Computed values

InAlCl6 (C2, No. 5), +0.5% biaxial strain parallel to (001) by PET-MAD-S 1.6+D3(BJ) (machine-learned potential) => lowest zone-center optical phonon frequency (negative if imaginary) 83.01 1/cm
K3MoF7 (Cm, No. 8) by r²SCAN+U => opposite-spin valence band edge below the VBM 2.22 eV, energy of the other spin channel's band edge above the conduction band minimum 0.83 eV
LaAsO4 (I4_1/a, No. 88), substitutional Cl on the O site by DD-RSH-CAM => (1+/1-) transition level above the valence band 5.51 eV, (1+/1-) transition level below the conduction band 2.52 eV
Ca(OH)2-II by DFT-r2SCAN => mean phonon frequency ⟨ω⟩ for Ca atoms 217 1/cm, mean phonon frequency ⟨ω⟩ for O atoms 355 1/cm, mean phonon frequency ⟨ω⟩ for H atoms 1647 1/cm
amorphous Se-Ge-S (31 at.% Ge and 12 at.% S, balance Se) by r²SCAN+rVV10 (remark: a learned potential made the glass; this method failed its lab check; its conductivities tend to be low) => thermal conductivity (Allen-Feldman, 600 K) 0.156 W/(m K)
Sn2TeI2 (R-3m, No. 166) by r²SCAN+rVV10 => energy offset between the first and second valence bands 1.43 eV
In2AsP (P-4m2, No. 115) by strained cells' stresses (r²SCAN+rVV10) => longitudinal elastic modulus (AMSET input) 107 GPa
KPdH2Cl8 (P-1) by r²SCAN+rVV10 => effective mass of electrons 6.40 m₀
Fm-3m VN(100) on F-43m CdSe(100) by r²SCAN+rVV10 with HSE06 band edges (remark: this method failed a lab check: a barrier's change between two metals on one substrate) => Ec − EF at the interface -0.0980 eV, EF − Ev at the interface 1.49 eV
Au3SbS3 (R3c, No. 161), T = 600 K by DFT-r2SCAN => frequency ω at which the normalized cumulative κL reaches 50% 22 1/cm, frequency ω at which the normalized cumulative κL reaches 90% 87 1/cm
NiIr3Sb8 (P2/m, No. 10) by DFT-r2SCAN => density of states at the Fermi energy 0.30 per eV per atom
Cs2CrClBr5 (I4mm), spins ferromagnetic by MGGAC => magnetization M 0.23 μB/atom
β-Ga2O3/β-AlIn0.25Ga0.75O3 on β-AlIn0.25Ga0.75O3(001) by a dielectric-dependent hybrid with spin–orbit coupling (remark: this method failed a lab check: barrier for holes) => valence-band edge of β-Ga2O3 above that of β-AlIn0.25Ga0.75O3 0.135 eV
kesterite Ag2ZnSnTe4 by r²SCAN+rVV10 shifted to the HSE06 gap => calculated offset of the absorption onset above the band gap 0.10 eV, absorption threshold for vertical transitions at α = 10 μm⁻¹ 1.70 eV, direct-transition absorption coefficient α(589 nm) 35 per μm, maximum theoretical PV efficiency for a 0.5-micrometer-thick absorber (direct absorption only) 26.8 %
Hf2AlSi2 (Immm, No. 71), +0.8% biaxial strain parallel to (010) by vdW-DF3-opt2 => mean density of states in a window of roughly ±0.2 eV centred on EF 0.414 states/eV per atom
H-phase Ti2AlN (0001)/rhombohedral Ca2AsI (0001) Schottky contact by r²SCAN+rVV10 with HSE06 band edges (remark: this method failed a lab check: a barrier's change between two metals on one substrate) => Ec − EF at the interface 1.20 eV, EF − Ev at the interface 0.900 eV
Rb3Pm2AcTe6 (C2/m, No. 12) by r²SCAN+rVV10 shifted to the HSE06 gap => static refractive index n(0) 2.42, ε∞ 5.86, 589 nm refractive index 2.70, long-wavelength birefringence 0.143, birefringence at 589 nm 0.249, absorption threshold for vertical transitions at α = 1 μm⁻¹ 2.73 eV
ErPt2 deposited on SiGe (100) by r²SCAN with HSE06 band edges (remark: this method failed its lab check; 4f levels left out) => Ec − EF at the interface 0.54 eV, EF − Ev at the interface 0.49 eV
MnIBr (P2_1/c, No. 14) by r²SCAN+U+rVV10 => I quadrupolar coupling constant CQ (absolute value) 29.5 MHz, highest zero-field quadrupole resonance frequency of the I nuclei 8.06 MHz, principal EFG component Vzz at the Br site -4.95 ×10²¹ V/m², quadrupole asymmetry parameter for bromine 0.26, Br quadrupolar coupling constant CQ (absolute value) 36.9 MHz, highest zero-field quadrupole resonance frequency of the Br nuclei 18.7 MHz
Be3Cu5S6Se2 (P3m1, No. 156) by DFT-r2SCAN => lowest zone-center optical phonon frequency (negative if imaginary) 31.41 1/cm
CsEr2Cu3S5 (Cmcm) by HSEsol (remark: 4f levels left out) => calculated electronic band gap 2.45 eV
Cr2C (P-31m, No. 162) by DFT-r2SCAN => shortest Cr–C distance 2.00 Å
YTiIrZn (F-43m, No. 216) by DFT-PBEsol => lowest zone-center optical phonon frequency (negative if imaginary) 61.98 1/cm
Cs3Au3P2 (R-3m), +1.5% uniaxial strain along [11-20] by DFT-HSE06 => V/N 33.6 A^3/atom